Task: estimate the PBEsol+DMFT at 600 K with a fixed double counting result for Ta$_2$AlC MAX phase [P6$_3$/mmc].
Answer: smaller of the magnetic-ion shares of the valence and conduction band edge states in DMFT, taken as 0 when no gap exists or a wide band sets it 0.00 % and electronic heat capacity coefficient by DMFT 3.32 mJ/(mol K²)
When it is measured, the Sommerfeld coefficient is 7.08 mJ/(mol K²) (211 MAX phase, low-temperature heat capacity).

Q: What does PBEsol+DMFT give for the cobalt gold copper germanide CoAu$_2$CuGe$_2$ [Immm]?
A: The Sommerfeld constant is 12.600 mJ/(mol K²).

Task: estimate the r²SCAN result for In$_2$O(PO$_4$) [P$\bar{1}$].
Answer: molar heat capacity at constant volume at 50 K 25.6 J/(mol K), molar heat capacity at constant volume at 100 K 63.2 J/(mol K), molar heat capacity at constant volume at 200 K 112.0 J/(mol K), molar heat capacity at constant volume at 298 K 140.8 J/(mol K), molar heat capacity at constant volume at 600 K 177.6 J/(mol K) and molar heat capacity at constant volume at 1000 K 190.4 J/(mol K)

Task: estimate the r²SCAN+rVV10 result for CuGaTeSe [R3m].
Answer: vibrational entropy at 50 K 24.8 J/(mol K), vibrational entropy at 100 K 63.2 J/(mol K), vibrational entropy at 200 K 120.4 J/(mol K), vibrational entropy at 298 K 157.6 J/(mol K), vibrational entropy at 600 K 226.0 J/(mol K) and vibrational entropy at 1000 K 276.4 J/(mol K)

Task: estimate the r²SCAN result for the Zr-Ru-Al compound Zr$_3$Ru$_4$Al [R$\bar{3}$m].
Answer: convex hull distance ΔE$_{hull}$ 0.0 meV per atom, energy of cohesion 6.48 eV/atom, total density of states (TDOS) at E$_F$ 0.38 per eV per atom, unrenormalized Sommerfeld coefficient γ$_0$ 7.12 mJ/(mol K²) and mass per unit volume 8.96 g/cm3

Task: estimate the r²SCAN result for the Y-Pd-Sn compound YPd$_3$Sn$_2$ [P6$_3$/mmc].
Answer: convex hull distance ΔE$_{hull}$ 22 meV per atom, energy of cohesion 4.59 eV/atom, total density of states (TDOS) at E$_F$ 0.51 per eV per atom, unrenormalized Sommerfeld coefficient γ$_0$ 7.26 mJ/(mol K²), mass per unit volume 9.25 g/cm3 and formation energy with SOC -0.761 eV/atom

Task: estimate the PET-MAD, harmonic, at constant volume, on a structure that the potential relaxed and DFT didn't result for the indium aluminum oxide In$_2$AlO$_4$ [R$\bar{3}$m].
Answer: harmonic heat capacity at 298 K by a learned potential 130.9 J/(mol K)

Q: What does r²SCAN+U+rVV10 give for TlCr2Cl6 [P21/m]?
A: The convex hull distance ΔE$_{hull}$ is 54 meV per atom, the total density of states (TDOS) at E$_F$ is 0.29 per eV per atom, the unrenormalized Sommerfeld coefficient γ$_0$ is 6.21 mJ/(mol K²), the mass per unit volume is 3.62 g/cm3 and the formation energy with SOC is -1.287 eV/atom.

Q: What does PBEsol+DMFT give for the V-Pt-Al compound V$_6$PtAl [Pm$\bar{3}$]?
A: The Sommerfeld constant is 37.784 mJ/(mol K²).

Task: estimate the r²SCAN result for NdHO [P4/nmm].
Answer: vibrational entropy at 50 K 4.5 J/(mol K), vibrational entropy at 100 K 15.3 J/(mol K), vibrational entropy at 200 K 36.6 J/(mol K), vibrational entropy at 298 K 54.3 J/(mol K), vibrational entropy at 600 K 94.5 J/(mol K) and vibrational entropy at 1000 K 129.3 J/(mol K)

Q: What does r²SCAN give for ordered CaMg$_{0.5}$Zn$_{0.5}$ [P4/mmm]?
A: The convex hull distance ΔE$_{hull}$ is 62 meV per atom, the energy of cohesion is 1.95 eV/atom, the total density of states (TDOS) at E$_F$ is 0.69 per eV per atom, the unrenormalized Sommerfeld coefficient γ$_0$ is 3.26 mJ/(mol K²) and the mass per unit volume is 2.54 g/cm3.

Q: What does PBEsol+DMFT give for the palladium nickel sulfide PdNi$_3$S$_4$ [P$\bar{4}$3m]?
A: The Sommerfeld constant is 22.176 mJ/(mol K²).

Task: estimate the PBEsol+DMFT result for the Ru-Rh-Co compound RuRhCo [I4mm].
Answer: Sommerfeld constant 13.878 mJ/(mol K²)

Task: estimate the r²SCAN result for the manganese palladium arsenide MnPd$_7$As$_2$ [I4/mmm].
Answer: convex hull distance ΔE$_{hull}$ 19 meV per atom, energy of cohesion 4.17 eV/atom, total density of states (TDOS) at E$_F$ 0.36 per eV per atom, unrenormalized Sommerfeld coefficient γ$_0$ 8.5 mJ/(mol K²) and mass per unit volume 9.87 g/cm3

Q: What does PBEsol+DMFT give for the Ru-Co-Cu-Al compound RuCoCuAl [F$\bar{4}$3m]?
A: The Sommerfeld constant is 24.316 mJ/(mol K²).

Task: estimate the r²SCAN result for Ag8ZnGa2 [C2/m].
Answer: convex hull distance ΔE$_{hull}$ 28 meV per atom, energy of cohesion 2.73 eV/atom, total density of states (TDOS) at E$_F$ 0.24 per eV per atom, unrenormalized Sommerfeld coefficient γ$_0$ 6.3 mJ/(mol K²) and mass per unit volume 9.64 g/cm3

Q: What does r²SCAN give for V12CrSn3 [Pmmm]?
A: The convex hull distance ΔE$_{hull}$ is 39 meV per atom, the energy of cohesion is 4.40 eV/atom, the total density of states (TDOS) at E$_F$ is 0.84 per eV per atom, the unrenormalized Sommerfeld coefficient γ$_0$ is 31.8 mJ/(mol K²), the mass per unit volume is 7.20 g/cm3 and the formation energy with SOC is -0.071 eV/atom.

Task: estimate the r²SCAN result for the scandium zirconium boride Sc$_3$ZrB$_8$ [P6/mmm].
Answer: convex hull distance ΔE$_{hull}$ 4 meV per atom, energy of cohesion 6.55 eV/atom, total density of states (TDOS) at E$_F$ 0.24 per eV per atom, unrenormalized Sommerfeld coefficient γ$_0$ 6.7 mJ/(mol K²) and mass per unit volume 4.28 g/cm3

Task: estimate the r²SCAN result for the zirconium tin silicide Zr$_6$Sn$_2$Si [P$\bar{6}$2m].
Answer: convex hull distance ΔE$_{hull}$ 0.0 meV per atom, energy of cohesion 5.71 eV/atom, total density of states (TDOS) at E$_F$ 0.37 per eV per atom, unrenormalized Sommerfeld coefficient γ$_0$ 7.92 mJ/(mol K²), mass per unit volume 6.84 g/cm3 and formation energy with SOC -0.679 eV/atom

Q: What does r²SCAN give for the Ca-Ag-Ga compound CaAg$_6$Ga$_4$ [P$\bar{6}$m2]?
A: The convex hull distance ΔE$_{hull}$ is 67 meV per atom, the energy of cohesion is 2.91 eV/atom, the total density of states (TDOS) at E$_F$ is 0.36 per eV per atom, the unrenormalized Sommerfeld coefficient γ$_0$ is 9.2 mJ/(mol K²) and the mass per unit volume is 7.81 g/cm3.

Q: What does r²SCAN give for the copper aluminum selenide CuAlSe$_2$ [R3m]?
A: The convex hull distance ΔE$_{hull}$ is 99 meV per atom, the energy of cohesion is 3.79 eV/atom, the total density of states (TDOS) at E$_F$ is 0.04 per eV per atom, the unrenormalized Sommerfeld coefficient γ$_0$ is 0.40 mJ/(mol K²) and the mass per unit volume is 4.72 g/cm3.
When CuAlSe2 (chalcopyrite, I-42d) is measured, the density is 4.7 g/cm³.

Task: estimate the r²SCAN result for the lanthanum copper phosphide LaCu$_5$P$_3$ [Cmcm].
Answer: convex hull distance ΔE$_{hull}$ 2 meV per atom, energy of cohesion 4.24 eV/atom, total density of states (TDOS) at E$_F$ 0.25 per eV per atom, unrenormalized Sommerfeld coefficient γ$_0$ 5.40 mJ/(mol K²) and mass per unit volume 6.79 g/cm3

Task: estimate the PBEsol+DMFT result for the Sc-Ir-Co compound Sc$_4$IrCo [P4/mmm].
Answer: Sommerfeld constant 20.574 mJ/(mol K²)

Q: What does PBEsol+DMFT give for SrPbCu$_2$O$_2$S$_2$ [P3m1]?
A: The Sommerfeld constant is 12.912 mJ/(mol K²).

Q: What does r²SCAN give for the Ta-Cr-Fe compound Ta$_2$CrFe [Cmcm]?
A: The convex hull distance ΔE$_{hull}$ is 142 meV per atom, the energy of cohesion is 5.92 eV/atom, the total density of states (TDOS) at E$_F$ is 0.88 per eV per atom, the unrenormalized Sommerfeld coefficient γ$_0$ is 8.28 mJ/(mol K²), the mass per unit volume is 13.16 g/cm3 and the formation energy with SOC is 0.082 eV/atom.

Q: What does r²SCAN give for Cu3Ti8S16 [C2/m]?
A: The convex hull distance ΔE$_{hull}$ is 39 meV per atom, the energy of cohesion is 4.92 eV/atom, the total density of states (TDOS) at E$_F$ is 0.42 per eV per atom, the unrenormalized Sommerfeld coefficient γ$_0$ is 26.7 mJ/(mol K²) and the mass per unit volume is 3.82 g/cm3.

Q: What does r²SCAN give for MnRu4Ge3 [I4/mmm]?
A: The convex hull distance ΔE$_{hull}$ is 44 meV per atom, the energy of cohesion is 5.27 eV/atom, the total density of states (TDOS) at E$_F$ is 0.43 per eV per atom, the unrenormalized Sommerfeld coefficient γ$_0$ is 8.00 mJ/(mol K²) and the mass per unit volume is 10.41 g/cm3.

Task: estimate the r²SCAN result for the Zr-Mo compound Zr$_3$Mo [P4/mmm].
Answer: convex hull distance ΔE$_{hull}$ 98 meV per atom, energy of cohesion 5.63 eV/atom, total density of states (TDOS) at E$_F$ 1.42 per eV per atom, unrenormalized Sommerfeld coefficient γ$_0$ 13.40 mJ/(mol K²) and mass per unit volume 7.33 g/cm3

Q: What does r²SCAN give for the magnesium zinc fluoride Mg$_2$ZnF$_6$ [Pnnm]?
A: The vibrational entropy at 50 K is 9.0 J/(mol K), the vibrational entropy at 100 K is 39.6 J/(mol K), the vibrational entropy at 200 K is 118.8 J/(mol K), the vibrational entropy at 298 K is 186.3 J/(mol K), the vibrational entropy at 600 K is 327.6 J/(mol K) and the vibrational entropy at 1000 K is 438.3 J/(mol K).

Q: What does r²SCAN+U give for the lithium manganese oxide Li$_3$MnO$_4$ [Pmn2$_1$]?
A: The molar heat capacity at constant volume at 50 K is 12.8 J/(mol K), the molar heat capacity at constant volume at 100 K is 44.8 J/(mol K), the molar heat capacity at constant volume at 200 K is 106.4 J/(mol K), the molar heat capacity at constant volume at 298 K is 141.6 J/(mol K), the molar heat capacity at constant volume at 600 K is 180.8 J/(mol K) and the molar heat capacity at constant volume at 1000 K is 192.0 J/(mol K).

Task: estimate the PBEsol+DMFT result for the (100) SrCo$_2$GeN surface [Cmcm] (film thickness 3.9 Å).
Answer: Sommerfeld constant 24.285 mJ/(mol K²)

Task: estimate the PBEsol+DMFT result for the Co-Ir-Pt-Al compound CoIrPt$_4$Al$_8$ [C2/m] (-2.4% (010) biaxial strain).
Answer: Sommerfeld constant 5.49 mJ/(mol K²)